DFT results

formula  symmetry  system  functional  result
Hf2ZrNi4Bi4  I-42m  electrons  HSE06 + SOC  thermoelectric power at 600 K and a carrier density of 1e+18 cm⁻³ -548 μV K⁻¹; thermoelectric power at 600 K and a carrier density of 1e+19 cm⁻³ -413 μV K⁻¹; thermoelectric power at 600 K and a carrier density of 1e+20 cm⁻³ -230 μV K⁻¹; thermoelectric power at 600 K and a carrier density of 1e+21 cm⁻³ -91 μV K⁻¹
SrZn2Sb2 (strontium zinc antimonide)  #164  free holes  HSE06 + SOC  thermoelectric power at 600 K and a carrier density of 1e+18 cm⁻³ -57 μV K⁻¹; thermoelectric power at 600 K and a carrier density of 1e+19 cm⁻³ 155 μV K⁻¹; thermoelectric power at 600 K and a carrier density of 1e+20 cm⁻³ 101 μV K⁻¹
Sr3Ta2O8 (strontium tantalum oxide)  #166  free holes  HSE06 + SOC  thermoelectric power at 600 K and a carrier density of 1e+18 cm⁻³ 822 μV K⁻¹; thermoelectric power at 600 K and a carrier density of 1e+19 cm⁻³ 623 μV K⁻¹; thermoelectric power at 600 K and a carrier density of 1e+20 cm⁻³ 425 μV K⁻¹; thermoelectric power at 600 K and a carrier density of 1e+21 cm⁻³ 226 μV K⁻¹
GaSbS3  #62  free holes  HSE06 + SOC  thermoelectric power at 600 K and a carrier density of 1e+18 cm⁻³ 738 μV K⁻¹; thermoelectric power at 600 K and a carrier density of 1e+19 cm⁻³ 540 μV K⁻¹; thermoelectric power at 600 K and a carrier density of 1e+20 cm⁻³ 342 μV K⁻¹; thermoelectric power at 600 K and a carrier density of 1e+21 cm⁻³ 147 μV K⁻¹